RuGaCa2O6 (P21/c) by DFT-r2SCAN → average on-site IFC (Ca) 127 N/m, average on-site IFC (Ga) 234 N/m, average on-site IFC (Ru) 565 N/m, average on-site IFC (O) 193 N/m
1T-SiTe2 (P-3m1) by r2SCAN+rVV10 → average on-site IFC (Si) 100 N/m, average on-site IFC (Te) 84 N/m
AuRbO2 (Cmcm) by DFT-r2SCAN → average on-site IFC (Rb) 39 N/m, average on-site IFC (Au) 478 N/m, average on-site IFC (O) 207 N/m
SnNd2S5 (Pbam) by DFT-r2SCAN → average on-site IFC (Nd) 121 N/m, average on-site IFC (Sn) 154 N/m, average on-site IFC (S) 108 N/m
NiBa2O4 (I4/mmm) by r2SCAN+U → average on-site IFC (Ba) 114 N/m, average on-site IFC (Ni) 233 N/m, average on-site IFC (O) 97 N/m
Na2Ti6O13 (C2/m) by DFT-r2SCAN → average on-site IFC (Na) 21 N/m, average on-site IFC (Ti) 390 N/m, average on-site IFC (O) 218 N/m
Ga2CrS4 (P-1) by r2SCAN+rVV10 → average on-site IFC (Ga) 171 N/m, average on-site IFC (Cr) 122 N/m, average on-site IFC (S) 141 N/m
InPd2Sr2 (C2/c) by DFT-r2SCAN → average on-site IFC (Sr) 57 N/m, average on-site IFC (Pd) 63 N/m, average on-site IFC (In) 89 N/m
CuAsTe (Pnma) by DFT-r2SCAN → average on-site IFC (Cu) 85 N/m, average on-site IFC (As) 122 N/m, average on-site IFC (Te) 130 N/m
LiSb2F7 (Pnma) by r2SCAN+rVV10 → average on-site IFC (Li) 65 N/m, average on-site IFC (Sb) 325 N/m, average on-site IFC (F) 114 N/m
InSn2Se4 (I-42d) by r2SCAN+rVV10 → average on-site IFC (In) 111 N/m, average on-site IFC (Sn) 72 N/m, average on-site IFC (Se) 73 N/m
Ba3Sb2S7 (C2/c) by r2SCAN+rVV10 → average on-site IFC (Ba) 72 N/m, average on-site IFC (Sb) 164 N/m, average on-site IFC (S) 103 N/m
LiNbO3-type ZnSnO3 (R3c) by DFT-r2SCAN → average on-site IFC (Zn) 151 N/m, average on-site IFC (Sn) 409 N/m, average on-site IFC (O) 213 N/m
Cd3TeS2 (Fdd2) by r2SCAN+rVV10 → average on-site IFC (Cd) 89 N/m, average on-site IFC (Te) 116 N/m, average on-site IFC (S) 120 N/m
SrP3 (C2/m) by DFT-r2SCAN → average on-site IFC (Sr) 73 N/m, average on-site IFC (P) 166 N/m
Al10V (Fd-3m) by DFT-r2SCAN → average on-site IFC (V) 257 N/m, average on-site IFC (Al) 107 N/m